First-principles data

Mn2GaCr3S8 [R-3m, #166] / DFT-r2SCAN / isochoric specific heat at 298 K: 0.523 J/(g K)
fergusonite YNbO4 / DFT-r2SCAN / isochoric specific heat at 298 K: 0.460 J/(g K)
Ag2HgSiS4 [I-42m, #121] / DFT-r2SCAN / isochoric specific heat at 298 K: 0.313 J/(g K)
Cu2MgGeSe4 [I-42m, #121] / DFT-r2SCAN / isochoric specific heat at 298 K: 0.348 J/(g K)